crystal & symmetry & theory & remark & result \\
\hline
pyrochlore Re2Cd2O7 & - & vdW-DF2 & in its own antiferromagnetic order & net moment per formula unit 0.00 μB \\
AlRh2Mn2Ti2Ge & P-4m2 & hybrid DFT (HSE06) & another spin order may be lower & total spin moment per formula unit 1.00 μB \\